First-principles data

LiCr7O8 (space group Immm); r2SCAN+U; volumetric mass density: 4.49 g cm⁻³; formation energy with respect to competing phases: 205 meV per atom; DOS at the Fermi level: 0.05 per eV per atom
LuCuZnAs2 (space group P3m1); r2SCAN; calculated band-gap energy: 0.27 eV
Bi5Rb4Se10 (space group P-1, triclinic); r2SCAN+rVV10; volumetric mass density: 5.82 g cm⁻³; cohesive energy per atom: 3.06 eV per atom; DOS at the Fermi level: 0.735 per eV per atom
4H-ZnS, P63mc before relaxation; PBE; ΔE relative to the ZB phase: 1.44 meV per atom
ThPb2O4 (space group P4/nmm, tetragonal); r2SCAN; volumetric mass density: 9.16 g cm⁻³; formation energy with respect to competing phases: 17 meV per atom; cohesive energy per atom: 5.77 eV per atom
BiRbCl4 (space group P2/c, monoclinic); r2SCAN+rVV10; self-trapped hole (STH) binding energy: 0.88 eV; self-trapped hole level depth: 2.69 eV
Sn2RbF5 (space group Fmm2, orthorhombic); HSE06; calculated band-gap energy: 4.40 eV
MgGa2GeO6 (space group R3); r2SCAN; average electron effective mass: 0.30 mₑ